First-principles data

| Formula | Space group | System | Theory | Result |
|---|---|---|---|---|
| CaCd$_2$ZnSe$_4$ | R3m, #160 | - | MACE-MPA-0 (machine-learned potential) | lowest optical phonon at the zone centre (negative if imaginary) 14.72 cm⁻¹ |
| InGaS2 | I4/mcm | - | PET-OMAD-S (machine-learned potential) | lowest optical phonon at the zone centre (negative if imaginary) -60.04 cm⁻¹ |
| ordered Sn$_{0.5}$Ge$_{0.5}$As | I-42d, #122 | - | PBEsol | lowest optical phonon at the zone centre (negative if imaginary) 34.64 cm⁻¹ |
| Zr$_2$PdNi$_3$Al$_2$ | P3m1, #156 | - | EAM (force field) | lowest optical phonon at the zone centre (negative if imaginary) 82.82 cm⁻¹ |
| Si$_7$C | Pmm2, #25 | -2.4% strain applied along the [010] axis | PBEsol | lowest optical phonon at the zone centre (negative if imaginary) 116.6 cm⁻¹ |
| Sr$_4$Te$_3$ | R-3m, #166 | under 1 GPa pressure | r2SCAN | lowest optical phonon at the zone centre (negative if imaginary) 40.00 cm⁻¹ |
| diindium sulfide | R-3m, #166 | - | r2SCAN | lowest optical phonon at the zone centre (negative if imaginary) 42.77 cm⁻¹ |
| CaLiSb | I4/mmm | - | PBEsol | lowest optical phonon at the zone centre (negative if imaginary) 64.50 cm⁻¹ |
| SrAgIn$_2$ | R3m, #160 | - | PBEsol | lowest optical phonon at the zone centre (negative if imaginary) 56.57 cm⁻¹; resistivity from phonons at 300 K (in the basal plane) 23.67 μΩ cm; resistivity from phonons at 300 K (along c) 54.40 μΩ cm; electron-phonon coupling constant λ 0.616; electrons' mean free path at 300 K 7.241 nm |
| CdAu$_2$Al | P4/mmm, #123 | - | PET-OMat-S (machine-learned potential) | lowest optical phonon at the zone centre (negative if imaginary) 42.66 cm⁻¹ |
| BaPdPt$_2$O$_6$ | Cmmm, #65 | keeping the SrPdPt$_2$O$_6$ lattice | MACE-MPA-0 (machine-learned potential) | lowest optical phonon at the zone centre (negative if imaginary) 69.65 cm⁻¹ |
| Ta$_3$Mo$_2$WB$_6$ | C2, #5 | - | PBEsol | lowest optical phonon at the zone centre (negative if imaginary) 152.3 cm⁻¹ |